Simulation summary

At the r2SCAN meta-GGA level, MnV₂N₃ [P6̄2m, no. 189] shows a net moment per formula unit of 1.89 μB.

According to r2SCAN meta-GGA, U₃As₂N₃ [P3m1, no. 156] (remark: the magnetic order is undecided) has a magnetic moment of 0.00 μB per formula unit.

At the r2SCAN meta-GGA level, HoNbB4 [P6/mmm] (remark: 4f moments left out) shows a net moment of 0.00 μB/formula unit.

At the r2SCAN meta-GGA level, Cu₂MnO₄ [Imma, no. 74] shows a total magnetic moment of 1.00 μB/formula unit.

At the r2SCAN meta-GGA level, Co₂Ga₃ [P4/mmm, no. 123] shows a net magnetic moment of 0.00 μB per formula unit.

According to HSEsol, Mn₂PI [P6̄m2, no. 187] (remark: not the ground state) has a net magnetic moment of 9.64 μB/formula unit.

According to HSE06 hybrid DFT, K₃CuSn₄ [Pmmn, no. 59] has a magnetic moment of 0.00 μB/formula unit.

According to r2SCAN meta-GGA, LuScO₂Cl₂ [P2/m, no. 10] has a magnetic moment per formula unit of 0.00 μB.

According to r2SCAN+rVV10, Cs₂ZnF₄ [I4/mmm, no. 139] has a total spin moment of 0.00 μB per formula unit.

According to r2SCAN meta-GGA, SmMg₃Bi [P4/nmm, no. 129] (remark: 4f moments left out) has a magnetic moment of 0.00 μB/formula unit.

At the r2SCAN meta-GGA level, Ta3Zn [Pm-3n] shows a magnetic moment per formula unit of 0.00 μB.

According to DFT (PBEsol), ZrV₄C₄ [I4/m, no. 87] has a magnetic moment of 0.00 μB per formula unit.